DFT results

1. tetragonal MnAl(001)/monoclinic Al2O3(100) junction: r2SCAN+rVV10 (remark: this method failed a lab check: work of separation) work of separation 1.13 J m-2
2. cubic NiAl(110)/cubic K2PtCl6(110) junction: r2SCAN+rVV10 (remark: this method failed a lab check: work of separation) work of separation 0.384 J m-2
3. hexagonal V2AlC(0001)/rhombohedral Bi4Se3(0001) junction: r2SCAN+rVV10 work of separation 3.01 J m-2, smallest cross-interface atomic separation 2.41 Å, contact potential -0.06 eV
4. P63/mmc Zr(0001) on P-6m2 MoC(11-20): r2SCAN+rVV10 work of separation 4.73 J m-2, smallest cross-interface atomic separation 2.12 Å, contact potential 0.03 eV
5. Pnma Nb2C(100) on Fd-3m LaNi2(111): r2SCAN+rVV10 work of separation 3.14 J m-2, smallest cross-interface atomic separation 2.02 Å, contact potential 0.499 eV
6. L12 NbIr3(100)/bcc Cs(100) junction: r2SCAN+rVV10 work of separation 1.51 J m-2, smallest cross-interface atomic separation 3.03 Å, contact potential 3.02 eV
7. cubic AlAs(110)/monoclinic Nb2O5(100) junction: r2SCAN+rVV10 work of separation 0.710 J m-2, smallest cross-interface atomic separation 1.79 Å, interface dipole potential step ΔV -0.236 eV
8. P4/nmm InBi(001) on F-43m ZnSe(100): r2SCAN+rVV10 (remark: this method failed a lab check: work of separation) work of separation 0.29 J m-2